We ran r2SCAN on Sr2ScNi3As4 (space group P-4m2) and found that its unit cell volume is 187.7 Å³ and its number of atoms in the cell is 10.
When Ti3CrB4 (space group R-3m) is calculated with PET-OMat-S (machine-learned potential), the unit-cell volume (hexagonal axes) is 260.3 Å³ and the number of atoms in the cell is 24.